DFT results

AlInBAs3 (P3m1, No. 156) by MACE-MPA-0 (machine-learned potential) → volume of the conventional unit cell 133.9 Å³, number of atoms in the cell 6
tricopper silicide (P6_3/mmc, No. 194) by r²SCAN → volume of the conventional unit cell (Z = 2) 93.12 Å³